Computed values

According to AM05, NbNi2Al in P4/mmm has a volume of the unit cell of 50.71 Å³ and a number of atoms in the cell of 4.
According to GFN1-xTB (tight binding), Ga6P5Sb in P3m1 has a volume of the unit cell of 282.0 Å³ and a number of atoms in the cell of 12.
At the LAK level, molybdenum monoarsenide in P6_3/mmc shows a volume of the unit cell of 66.50 Å³, a number of formula units Z of 2 and a volume per atom of 16.62 Å³.
According to r²SCAN, BPON2 in Cc has a volume of the unit cell (20 atoms) of 171.8 Å³.
At the rVV10 level, C32H22Br2O2 in P-1 shows a volume of the unit cell (Z = 1) of 587.2 Å³ and a volume per atom of 10.12 Å³.
According to r²SCAN, Nb9Cr3S16 in P2_1 has a volume of the unit cell (56 atoms) of 983.4 Å³ and a volume per atom of 17.56 Å³.
According to vdW-DF, InAlO3 in Imma has a volume of the unit cell of 213.3 Å³ and a number of formula units Z of 4.
At the PET-OMat-S (machine-learned potential) level, Al2Cu3Pt3 in R-3m shows a volume of the unit cell (hexagonal axes, Z = 3) of 332.6 Å³.
At the PET-MAD-S 1.6 (machine-learned potential) level, potassium hexafluoroplatinate(IV) in Fm-3m shows a volume of the unit cell (Z = 4) of 559.3 Å³.
At the PET-OMat-S (machine-learned potential) level, In2MgSe2Te2 in C2 shows a volume of the unit cell of 466.6 Å³ and a number of formula units Z of 2.
According to r²SCAN+U, CoMg2Na3O6 in C2/m has a volume of the unit cell (24 atoms) of 245.0 Å³.
At the PET-OMat-S (machine-learned potential) level, CdAu2GeS4 in Pmn2_1 shows a volume of the unit cell of 402.3 Å³ and a number of atoms in the cell of 16.
At the PET-MAD-S 1.6 (machine-learned potential) level, delafossite TaAgN2 in R-3m shows a volume of the unit cell (hexagonal axes, Z = 3) of 161.5 Å³.
At the r²SCAN level, SnFe6Ge in P4/mmm shows a volume of the unit cell of 105.3 Å³ and a number of formula units Z of 1.
According to vdW-DF3-opt1, PbAgCs2Br6 in I4/m has a volume of the unit cell of 689.3 Å³ and a number of atoms in the cell of 20.
According to PBEsol, Ni7VGe2 in I4/mmm has a volume of the unit cell (Z = 2) of 243.0 Å³ and a volume per atom of 12.15 Å³.